Simulation summary

When Cr2TaS6 (C2/m, No. 12) is calculated with r2SCAN+rVV10, the monolayer thickness t (top to bottom atomic plane) is 2.94 Å, the relaxation strain of the exfoliated layer is 0.0 %, the layer-to-layer distance in the crystal is 5.95 Å and the min. interlayer contact length is 3.54 Å.